Simulation summary

Q: What does r2SCAN+D3(BJ) give for a two-dimensional (2D) nanosheet of ordered GaTe0.5Se0.5 in P63mc (3 layers)?
A: The cleavage energy is 0.27 J/m2.

Q: What does r2SCAN+rVV10 give for BaSiN2 in C2/c?
A: The density is 5.01 g/cm³, the energy above competing phases is 152 meV/atom and the cohesive energy is 5.45 eV/atom.

Q: What does GGA-PBEsol give for NaInO2 in R-3m (+2.4% biaxial strain in the (0001) plane)?
A: The shear modulus (Hill average) is 53.72 GPa, the Young's modulus (Hill average) is 133.2 GPa, the elastic constant C11 is 194.8 GPa, the elastic constant C12 is 61.82 GPa and the elastic constant C13 is 37.96 GPa.

Q: What does r²SCAN give for Lu4MgNi in F-43m?
A: The formation energy is -0.19 eV/atom.

Q: What does linear response in r2SCAN give for Li2CuSi2 in I41/amd?
A: The electron-phonon coupling λ in r2SCAN is 0.29.

Task: estimate the r2SCAN+rVV10 result for Ba4AuGaSn2 in Amm2.
Answer: formation energy -0.69 eV/atom

Task: estimate the GGA-PBEsol result for LiMgGa in Pnma (wavelength: 350, thickness: 10).
Answer: least plasma energy over polarisations 3.14 eV, ratio of the second-greatest to the greatest of the three principal plasma energies 0.89, reflectance at 350 nm 77 %, plasmonic quality −ε1/ε2 at 350 nm 1.77, lightness L* 89 and redness a* 0.00

Q: What does r2SCAN+rVV10, averaged at 300 K give for cubic Cs2AgInCl6?
A: The mean hole mass is 0.83 mₑ.

Q: What does HSE give for SrBi2O6 in P-31m?
A: The calculated band gap is 2.80 eV.
When it is measured, the optical gap is 2.0 eV (diffuse reflectance).

Q: What does r²SCAN give for Ca2NiH6 in Fm-3m?
A: The density is 2.80 g/cm³, the cohesive energy is 3.06 eV/atom and the states at Fermi level is 0.02 per eV per atom.

Q: What does r2SCAN+D3(BJ) give for Ti3CN2 in P-3m1?
A: The calculated band gap is 0.00 eV.

Task: estimate the LDA result for Sn3SSe4Te in P3m1.
Answer: calculated band gap 0.00 eV